Calculated properties

AgCrP2S6 (P2/c); r²SCAN+rVV10; m_dh*: 2.6 m_e; N_V (300 K): 1e+20 cm⁻³; valence-band separation E_v1 − E_v2 within the VBM spin channel: 0.00 eV